Computed values

r2SCAN with spin-orbit coupling in second variation gives ordered Fe3Sn0.5Ge0.5 (space group P4/mmm) a r2SCAN m_orb at the site with the largest local moment of 0.053 μB.